Computed values

Q: What does r2SCAN give for tetragonal AgAu2Zn2 (space group P4/mbm)?
A: The Fermi-level DOS projected onto Ag 4d orbitals (per eV per Ag atom) is 0.032, the Fermi-level DOS projected onto Au 5d orbitals (per eV per Au atom) is 0.052 and the Fermi-level DOS projected onto Zn 3d orbitals (per eV per Zn atom) is 0.005.

Q: What does r2SCAN+rVV10 give for Rb2LaThS4 (space group P2/m)?
A: The Fermi-level DOS projected onto La 5d orbitals (per eV per La atom) is 1.20, the Fermi-level DOS projected onto La 4f orbitals (per eV per La atom) is 0.15, the Fermi-level DOS projected onto Th 6d orbitals (per eV per Th atom) is 1.52, the Fermi-level DOS projected onto Th 5f orbitals (per eV per Th atom) is 0.41 and the Fermi-level DOS projected onto S 3p orbitals (per eV per S atom) is 0.095.

Task: estimate the r2SCAN result for orthorhombic PrRhGe (space group Pnma).
Answer: Fermi-level DOS projected onto Pr 5d orbitals (per eV per Pr atom) 0.61, Fermi-level DOS projected onto Rh 4d orbitals (per eV per Rh atom) 0.62, Fermi-level DOS projected onto Ge 4s orbitals (per eV per Ge atom) 0.035 and Fermi-level DOS projected onto Ge 4p orbitals (per eV per Ge atom) 0.61

Task: estimate the r2SCAN result for hexagonal Ba2Co12Si7 (space group P-6).
Answer: Fermi-level DOS projected onto Ba 5d orbitals (per eV per Ba atom) 0.49, Fermi-level DOS projected onto Co 3d orbitals (per eV per Co atom) 0.78 and Fermi-level DOS projected onto Si 3p orbitals (per eV per Si atom) 0.30

Q: What does r2SCAN give for orthorhombic WMn2B (space group Cmcm)?
A: The Fermi-level DOS projected onto W 5d orbitals (per eV per W atom) is 0.43, the Fermi-level DOS projected onto Mn 3d orbitals (per eV per Mn atom) is 0.62 and the Fermi-level DOS projected onto B 2p orbitals (per eV per B atom) is 0.070.

Q: What does r2SCAN give for Ti10FeAs5 (space group I422)?
A: The Fermi-level DOS projected onto Ti 3d orbitals (per eV per Ti atom) is 0.86, the Fermi-level DOS projected onto Fe 3d orbitals (per eV per Fe atom) is 0.75, the Fermi-level DOS projected onto As 4s orbitals (per eV per As atom) is 0.006 and the Fermi-level DOS projected onto As 4p orbitals (per eV per As atom) is 0.056.

Q: What does r2SCAN give for orthorhombic NiCu2Al3 (space group Cmmm)?
A: The Fermi-level DOS projected onto Ni 3d orbitals (per eV per Ni atom) is 0.17, the Fermi-level DOS projected onto Cu 3d orbitals (per eV per Cu atom) is 0.038 and the Fermi-level DOS projected onto Al 3p orbitals (per eV per Al atom) is 0.16.

Task: estimate the r2SCAN result for tetragonal ThPd2Si2 (space group I4/mmm).
Answer: Fermi-level DOS projected onto Th 6d orbitals (per eV per Th atom) 0.53, Fermi-level DOS projected onto Th 5f orbitals (per eV per Th atom) 0.25, Fermi-level DOS projected onto Pd 4d orbitals (per eV per Pd atom) 0.25 and Fermi-level DOS projected onto Si 3p orbitals (per eV per Si atom) 0.29

Task: estimate the r2SCAN result for orthorhombic Ta11Ru (space group Immm).
Answer: Fermi-level DOS projected onto Ta 5d orbitals (per eV per Ta atom) 0.87 and Fermi-level DOS projected onto Ru 4d orbitals (per eV per Ru atom) 0.41

Task: estimate the r2SCAN result for orthorhombic Ni3Au5 (space group Cmmm).
Answer: Fermi-level DOS projected onto Ni 3d orbitals (per eV per Ni atom) 1.22 and Fermi-level DOS projected onto Au 5d orbitals (per eV per Au atom) 0.15

Task: estimate the r2SCAN result for monoclinic Au8Ga2Sn (space group C2/m).
Answer: Fermi-level DOS projected onto Au 5d orbitals (per eV per Au atom) 0.088, Fermi-level DOS projected onto Ga 4s orbitals (per eV per Ga atom) 0.13, Fermi-level DOS projected onto Ga 4p orbitals (per eV per Ga atom) 0.36, Fermi-level DOS projected onto Sn 5s orbitals (per eV per Sn atom) 0.12 and Fermi-level DOS projected onto Sn 5p orbitals (per eV per Sn atom) 0.41

Task: estimate the r2SCAN result for monoclinic Ca2Mg3Ni2 (space group C2/m).
Answer: Fermi-level DOS projected onto Ca 3d orbitals (per eV per Ca atom) 0.49 and Fermi-level DOS projected onto Ni 3d orbitals (per eV per Ni atom) 0.45

Q: What does r2SCAN give for monoclinic Ti4Mo2Au3C3 (space group C2/c)?
A: The Fermi-level DOS projected onto Ti 3d orbitals (per eV per Ti atom) is 0.70, the Fermi-level DOS projected onto Mo 4d orbitals (per eV per Mo atom) is 0.68, the Fermi-level DOS projected onto Au 5d orbitals (per eV per Au atom) is 0.13 and the Fermi-level DOS projected onto C 2p orbitals (per eV per C atom) is 0.068.

Q: What does r2SCAN give for hexagonal Hf3Ni2RhAl3 (space group P-62m)?
A: The Fermi-level DOS projected onto Hf 5d orbitals (per eV per Hf atom) is 0.64, the Fermi-level DOS projected onto Ni 3d orbitals (per eV per Ni atom) is 0.37, the Fermi-level DOS projected onto Rh 4d orbitals (per eV per Rh atom) is 0.30 and the Fermi-level DOS projected onto Al 3p orbitals (per eV per Al atom) is 0.31.

Q: What does r2SCAN give for TiPdAs (space group Pnma)?
A: The Fermi-level DOS projected onto Ti 3d orbitals (per eV per Ti atom) is 0.73, the Fermi-level DOS projected onto Pd 4d orbitals (per eV per Pd atom) is 0.090, the Fermi-level DOS projected onto As 4s orbitals (per eV per As atom) is 0.010 and the Fermi-level DOS projected onto As 4p orbitals (per eV per As atom) is 0.047.

Task: estimate the r2SCAN result for triclinic Cu3OF5 (space group P-1).
Answer: Fermi-level DOS projected onto Cu 3d orbitals (per eV per Cu atom) 0.18, Fermi-level DOS projected onto O 2p orbitals (per eV per O atom) 0.60 and Fermi-level DOS projected onto F 2p orbitals (per eV per F atom) 0.026

Task: estimate the r2SCAN result for monoclinic RhCu2Zn6 (space group C2/m).
Answer: Fermi-level DOS projected onto Rh 4d orbitals (per eV per Rh atom) 0.49, Fermi-level DOS projected onto Cu 3d orbitals (per eV per Cu atom) 0.072 and Fermi-level DOS projected onto Zn 3d orbitals (per eV per Zn atom) 0.006

Task: estimate the r2SCAN result for Ti2ZnAl (space group P4/mmm).
Answer: Fermi-level DOS projected onto Ti 3d orbitals (per eV per Ti atom) 0.71, Fermi-level DOS projected onto Zn 3d orbitals (per eV per Zn atom) 0.014 and Fermi-level DOS projected onto Al 3p orbitals (per eV per Al atom) 0.13

Q: What does r2SCAN give for MgGa2Al3 (space group C2/m)?
A: The Fermi-level DOS projected onto Ga 4s orbitals (per eV per Ga atom) is 0.10, the Fermi-level DOS projected onto Ga 4p orbitals (per eV per Ga atom) is 0.32 and the Fermi-level DOS projected onto Al 3p orbitals (per eV per Al atom) is 0.25.

Task: estimate the r2SCAN result for orthorhombic Pd4AlSi (space group Pnma).
Answer: Fermi-level DOS projected onto Pd 4d orbitals (per eV per Pd atom) 0.17, Fermi-level DOS projected onto Al 3p orbitals (per eV per Al atom) 0.33 and Fermi-level DOS projected onto Si 3p orbitals (per eV per Si atom) 0.33

Task: estimate the r2SCAN result for orthorhombic Ca3Cu2In9 (space group Immm).
Answer: Fermi-level DOS projected onto Ca 3d orbitals (per eV per Ca atom) 0.33, Fermi-level DOS projected onto Cu 3d orbitals (per eV per Cu atom) 0.071, Fermi-level DOS projected onto In 5s orbitals (per eV per In atom) 0.064 and Fermi-level DOS projected onto In 5p orbitals (per eV per In atom) 0.24

Task: estimate the r2SCAN result for CaIn2GaSn (space group Cmcm).
Answer: Fermi-level DOS projected onto Ca 3d orbitals (per eV per Ca atom) 0.32, Fermi-level DOS projected onto In 5s orbitals (per eV per In atom) 0.064, Fermi-level DOS projected onto In 5p orbitals (per eV per In atom) 0.34, Fermi-level DOS projected onto Ga 4s orbitals (per eV per Ga atom) 0.13, Fermi-level DOS projected onto Ga 4p orbitals (per eV per Ga atom) 0.25 and Fermi-level DOS projected onto Sn 5s orbitals (per eV per Sn atom) 0.059

Task: estimate the r2SCAN+rVV10 result for orthorhombic FeTaTe4 (space group Pmn21).
Answer: Fermi-level DOS projected onto Fe 3d orbitals (per eV per Fe atom) 0.38, Fermi-level DOS projected onto Ta 5d orbitals (per eV per Ta atom) 0.35, Fermi-level DOS projected onto Te 5s orbitals (per eV per Te atom) 0.008 and Fermi-level DOS projected onto Te 5p orbitals (per eV per Te atom) 0.23

Q: What does r2SCAN give for tetragonal ZrPtZn5 (space group P4/mmm)?
A: The Fermi-level DOS projected onto Zr 4d orbitals (per eV per Zr atom) is 0.90, the Fermi-level DOS projected onto Pt 5d orbitals (per eV per Pt atom) is 0.16 and the Fermi-level DOS projected onto Zn 3d orbitals (per eV per Zn atom) is 0.007.